Calculated properties

| Formula | Symmetry | Functional | Result |
|---|---|---|---|
| CsK2Bi | Fm-3m | GGA-PBE | volume of the conventional unit cell 710.1 Å³; number of atoms in the cell 16; volume per atom 44.38 Å³ |
| SrAu2 | P6/mmm | GGA-PBEsol | unit cell volume 73.71 Å³; number of atoms in the cell 3; volume per atom 24.57 Å³ |